Simulation summary

We ran MACE-MPA-0 (machine-learned potential) on TiZrCu [No. 107] and found that its unit cell volume (Z = 2) is 104.6 Å³ and its volume per atom is 17.43 Å³.
We ran GGA-PBEsol on Sr2Cu2In [No. 71] and found that its unit cell volume is 245.5 Å³, its number of formula units Z is 2 and its volume per atom is 24.55 Å³.
When TaN2H [No. 160] is calculated with r2SCAN+rVV10, the unit cell volume (hexagonal axes) is 131.3 Å³ and the number of formula units Z is 3.
We ran SevenNet-0 (machine-learned potential) on NiTi2S2Se2 [No. 12] and found that its unit cell volume (Z = 2) is 240.2 Å³.
When GeC7 [P-43m] is calculated with GGA-PBE, the unit cell volume is 57.94 Å³ and the number of atoms in the cell is 8.
When MoPtNi6 [Fmmm] is calculated with GGA-PBEsol, the unit cell volume (32 atoms) is 369.8 Å³ and the volume per atom is 11.55 Å³.
When In5P2AsBi2 [No. 160] is calculated with HISS, the unit cell volume (hexagonal axes, 30 atoms) is 908.2 Å³ and the volume per atom is 30.27 Å³.
We ran WC on Cu2GaBSe4 [No. 82] and found that its unit cell volume (Z = 2) is 305.8 Å³.
When KTl2CrF6 [No. 225] is calculated with r2SCAN+U, the unit cell volume (40 atoms) is 682.0 Å³.
When YReN3 [No. 62] is calculated with r²SCAN, the unit cell volume is 229.4 Å³, the number of formula units Z is 4 and the volume per atom is 11.47 Å³.
We ran r2SCAN+rVV10 on Cs5I4Br [No. 87] and found that its unit cell volume is 1092 Å³, its number of formula units Z is 2 and its volume per atom is 54.59 Å³.
We ran r²SCAN on Lu4Sc2Hf4C8Bi [No. 10] and found that its unit cell volume is 307.0 Å³ and its number of atoms in the cell is 19.